Simulation summary

monoclinic CaAlTaO5 (space group C2/c, No. 15) was studied in the Bethe-Salpeter equation for an X-ray absorption spectrum (on r2SCAN's bands) (remark: at one of O's 3 sites), where its Bethe–Salpeter O 1s photoabsorption cross section at the lowest-energy peak equals 1.36 Mb.